r2SCAN run on 2H delafossite CuInO2, at 300 K finished: lattice contribution to the thermal conductivity along a within one grain of size 100 nm = 11 W/(m·K), lattice contribution to the thermal conductivity along b within one grain of size 100 nm = 11 W/(m·K), lattice thermal conductivity along the c axis within a single 100 nm grain = 18 W/(m·K)